First-principles data

| Formula | Symmetry | Case | Method | Remark | Result | expt. |
|---|---|---|---|---|---|---|
| KCsAs2F12 | P-1 | - | PBEsol | - | hole mass (harmonic mean over directions) 6.304 m_e | - |
| HgZnS2 | P3m1 | at 2 GPa | LDA | - | hole mass (harmonic mean over directions) 0.166 m_e | - |
| Pb3CaTe4 | Pm-3m | - | PW91 | - | hole mass (harmonic mean over directions) 0.111 m_e | - |
| MgZn7S6Se2 | P3m1 | +3% biaxial strain in the (0001) plane | PBEsol+D3(BJ) | - | hole mass (harmonic mean over directions) 0.402 m_e | - |
| Ti2Sc2O7 | C2/m | +0.75% uniaxial deformation along [100] | r2SCAN | doubtful | hole mass (harmonic mean over directions) 1.416 m_e | - |
| CdCO3 | R-3c | same cell size and shape as ZnCO3 | PBEsol | - | hole mass (harmonic mean over directions) 1.401 m_e | - |
| alpha-quartz SiO2 | P3121 | +2% biaxial strain in the (0001) plane | LDA | doubtful | hole mass (harmonic mean over directions) 3.506 m_e | - |
| zinc-blende ZnSe | F-43m | -2% uniaxial strain along [001] | PBEsol | - | hole mass (harmonic mean over directions) 0.214 m_e; energy relative to the unstrained cell 1.419 meV/atom; uniaxial stress, positive in tension -0.943 GPa | unstrained ZnSe (F-43m): hole mass = 0.6 m_e (density-of-states) |
| Ruddlesden-Popper Ba2SnO4 | I4/mmm | - | GLLB-SC | - | hole mass (harmonic mean over directions) 1.841 m_e | - |
| PtZrS4 | P2/m | +1.5% biaxial (100) strain at constant perpendicular cell length | r2SCAN+D3(BJ) | - | hole mass (harmonic mean over directions) 0.699 m_e; energy relative to the unstrained cell 4.384 meV/atom; mean in-plane stress, positive in tension 2.319 GPa | - |
| LiBaAs | P63/mmc | - | PBEsol | - | hole mass (harmonic mean over directions) 0.194 m_e; shear modulus (Hill average) 29.05 GPa; Young's modulus (Hill average) 69.86 GPa; elastic constant C11 82.46 GPa; elastic constant C12 16.91 GPa | - |
| AlH3 | R-3c | at 15 GPa | LDA (VWN) | - | hole mass (harmonic mean over directions) 0.630 m_e | - |
| zinc-blende BP | F-43m | at 6 GPa | PBE | - | hole mass (harmonic mean over directions) 0.282 m_e | - |
| layered LiCoO2 | R-3m | -3% biaxial strain in the (10-10) plane, other dimensions held | WC | doubtful | hole mass (harmonic mean over directions) 3.550 m_e | - |
| AlAs | - | biaxial ε∥ = +0.8%, (111) plane | r2SCAN | - | hole mass (harmonic mean over directions) 0.264 m_e; energy relative to the unstrained cell 1.557 meV/atom; mean in-plane stress, positive in tension 1.355 GPa | - |
| ScYO3 | P3m1 | superlattice with a 1 + 1 repeat | r2SCAN | - | hole mass (harmonic mean over directions) 0.925 m_e | - |